DFT results

According to HSE06, ThZr₃O₈ (P4̄2m) has a theoretical band gap of 5.12 eV.
According to r2SCAN with HSE06 band edges, a vacant selenium site (Va_Se) in Cu₂HfSe₃ (C2/m) (most favourable growth environment for this defect, position 4i, (x, y, z) = (0.42, 0, 0.65)) has an energy of formation for net charge +2 with the electron chemical potential at the VBM of 1.55 eV, an energy of formation for net charge +1 with the electron chemical potential at the VBM of 2.50 eV, an energy of formation for net charge 0 with the electron chemical potential at the VBM of 2.58 eV and an energy of formation for net charge -1 with the electron chemical potential at the VBM of 4.15 eV.